PBEsol run on RuZr2 [P-3m1] finished: unit cell volume (6 atoms) = 109.2 Å³
PET-MAD-S 1.6 (machine-learned potential) run on TlVO3 [Pbcm] finished: conventional cell volume (20 atoms) = 333.5 Å³